[HSE06 + SOC] CsZn2HP2O8 in Cmce, #64, hole carriers (remark: The holes are so heavy that they may hop rather than move in bands, which the calculation assumes): Seebeck coefficient at room temperature and a carrier concentration of 1e+18 cm⁻³ = 746 μV K⁻¹, Seebeck coefficient at room temperature and a carrier concentration of 1e+19 cm⁻³ = 548 μV K⁻¹, Seebeck coefficient at room temperature and a carrier concentration of 1e+20 cm⁻³ = 352 μV K⁻¹, Seebeck coefficient at room temperature and a carrier concentration of 1e+21 cm⁻³ = 169 μV K⁻¹
[r2SCAN + SOC] cesium monouranate (Cs2UO4) in I4/mmm, #139, hole carriers: Seebeck coefficient at room temperature and a carrier concentration of 1e+18 cm⁻³ = 544 μV K⁻¹, Seebeck coefficient at room temperature and a carrier concentration of 1e+19 cm⁻³ = 347 μV K⁻¹, Seebeck coefficient at room temperature and a carrier concentration of 1e+20 cm⁻³ = 165 μV K⁻¹, Seebeck coefficient at room temperature and a carrier concentration of 1e+21 cm⁻³ = 57 μV K⁻¹
[r2SCAN + SOC] As2TeSe2 in R3m, #160, hole carriers (remark: The undoped crystal's own electrons and holes change the coefficient by 10 μV/K or more up to 10¹⁸ per cm³ at 600 K and up to 10¹⁹ at 900 K, and the second set's often at heavier doping and lower temperature too. Those values, of which some even have their sign reversed, hang on the gap, and on giving electrons and holes the same relaxation time. r2SCAN usually makes a gap too narrow. HSE06 gives these bands a gap of 0.69 eV): Seebeck coefficient at room temperature and a carrier concentration of 1e+18 cm⁻³ = 554 μV K⁻¹, Seebeck coefficient at room temperature and a carrier concentration of 1e+19 cm⁻³ = 358 μV K⁻¹, Seebeck coefficient at room temperature and a carrier concentration of 1e+20 cm⁻³ = 179 μV K⁻¹, Seebeck coefficient at room temperature and a carrier concentration of 1e+21 cm⁻³ = 59 μV K⁻¹
[HSE06 + SOC] KAl2(PO4)2F·4H2O in Pba2, #32, hole carriers (remark: The holes are so heavy that they may hop rather than move in bands, which the calculation assumes): Seebeck coefficient at room temperature and a carrier concentration of 1e+18 cm⁻³ = 807 μV K⁻¹, Seebeck coefficient at room temperature and a carrier concentration of 1e+19 cm⁻³ = 609 μV K⁻¹, Seebeck coefficient at room temperature and a carrier concentration of 1e+20 cm⁻³ = 410 μV K⁻¹, Seebeck coefficient at room temperature and a carrier concentration of 1e+21 cm⁻³ = 208 μV K⁻¹